Computed values

cubic GeTe (100) deposited on GaP (110) by r2SCAN+rVV10 with HSE06 band edges => VBO (film relative to the substrate) 1.06 eV, CBO (film relative to the substrate) -0.873 eV
AlInP2 (100) [zincblende (110)] deposited on BaHBr (101) by r2SCAN+rVV10 with HSE06 band edges => VBO (film relative to the substrate) 1.93 eV, CBO (film relative to the substrate) 0.04 eV
Cu2HgSiTe4 (110) deposited on RbTbSe2 (10-14) by r2SCAN+rVV10 with HSE06 band edges (remark: 4f levels left out) => VBO (film relative to the substrate) 0.57 eV, CBO (film relative to the substrate) -1.28 eV
Pnma LaGaO3(110) on P-31m BaSb2O6(11-20) by r2SCAN+rVV10 with HSE06 band edges => VBO (film relative to the substrate) 0.85 eV, CBO (film relative to the substrate) 1.49 eV
MnTe (0001) deposited on Ag5SbS4 (110) by r2SCAN+rVV10 with HSE06 band edges => VBO (film relative to the substrate) 1.58 eV, CBO (film relative to the substrate) 1.16 eV
Pm-3m KZnF3(100) on Pm-3m SrTiO3(100) by r2SCAN+rVV10 with HSE06 band edges => VBO (film relative to the substrate) -1.96 eV, CBO (film relative to the substrate) 1.08 eV
R-3m TlSbTe2(01-12) on I4122 CdAs2(100) by r2SCAN+rVV10 with HSE06 band edges => VBO (film relative to the substrate) 0.636 eV, CBO (film relative to the substrate) -0.163 eV
NaAlF4 (010) deposited on MgI2 (0001) by r2SCAN+rVV10 with HSE06 band edges => VBO (film relative to the substrate) -3.20 eV, CBO (film relative to the substrate) 1.96 eV
SrTiN2 (001) deposited on InGaP2 (100) [zincblende (110)] by r2SCAN+rVV10 with HSE06 band edges => VBO (film relative to the substrate) -0.09 eV, CBO (film relative to the substrate) 0.04 eV
CdZnTe2 (001) [zincblende (100)] deposited on cubic CdSe (100), coincidence cell 3 by r2SCAN+rVV10 (remark: not checked against measurements) => VBO (film relative to the substrate) 0.74 eV, CBO (film relative to the substrate) 0.94 eV
cubic GeTe (110) deposited on BiInO3 (010) by r2SCAN+rVV10 with HSE06 band edges => VBO (film relative to the substrate) 2.88 eV, CBO (film relative to the substrate) -0.673 eV
Ca3VN3 (010) deposited on HfS2 (0001) by r2SCAN+rVV10 with HSE06 band edges => VBO (film relative to the substrate) 1.06 eV, CBO (film relative to the substrate) 1.12 eV
CaO (100) deposited on NaH (100), coincidence cell 2 by r2SCAN+rVV10 with HSE06 band edges => VBO (film relative to the substrate) 0.0772 eV, CBO (film relative to the substrate) 0.493 eV
Fm-3m Cs2PtCl6(111) on P63/mmc MoTe2(0001) by r2SCAN+rVV10 with HSE06 band edges => VBO (film relative to the substrate) -2.32 eV, CBO (film relative to the substrate) -0.37 eV
KHoS2 (0001) deposited on BaSnO3 (100), coincidence cell 3 by r2SCAN+rVV10 with HSE06 band edges (remark: 4f levels left out) => VBO (film relative to the substrate) 2.09 eV, CBO (film relative to the substrate) 2.69 eV
Fm-3m CeO2(111) on P-3m1 MgBe2N2(0001) by r2SCAN+rVV10 with HSE06 band edges => VBO (film relative to the substrate) -2.07 eV, CBO (film relative to the substrate) -4.02 eV
ZnSe (100) deposited on InGaP2 (001) [zincblende (100)], coincidence cell 4 by r2SCAN+rVV10 (remark: not checked against measurements) => VBO (film relative to the substrate) -0.04 eV, CBO (film relative to the substrate) 0.35 eV
Fdd2 Au2O3(010) on Cmcm Ta3N5(001) by r2SCAN+rVV10 with HSE06 band edges => VBO (film relative to the substrate) -1.02 eV, CBO (film relative to the substrate) -0.752 eV
CuAlSe2 (110) deposited on SiGe (110) by r2SCAN+rVV10 with HSE06 band edges (remark: not checked against measurements) => VBO (film relative to the substrate) -1.20 eV
MgSiAs2 (001) deposited on NaScO2 (10-11) by r2SCAN+rVV10 with HSE06 band edges => VBO (film relative to the substrate) 2.25 eV, CBO (film relative to the substrate) -1.78 eV
WS2 (0001) deposited on ilmenite-type CaSnO3 (0001) by r2SCAN+rVV10 with HSE06 band edges => VBO (film relative to the substrate) 0.564 eV, CBO (film relative to the substrate) -2.74 eV
R-3c AlF3(0001) on Fdd2 PtF4(100) by r2SCAN+rVV10 with HSE06 band edges => VBO (film relative to the substrate) -2.34 eV, CBO (film relative to the substrate) 5.10 eV
ScPO4 (110) deposited on BaSnO3 (100) by r2SCAN+rVV10 with HSE06 band edges => VBO (film relative to the substrate) -0.918 eV, CBO (film relative to the substrate) 3.21 eV
cubic CdS (100) deposited on MgGeAs2 (001) by r2SCAN+rVV10 with HSE06 band edges (remark: not checked against measurements) => VBO (film relative to the substrate) -0.92 eV, CBO (film relative to the substrate) -0.32 eV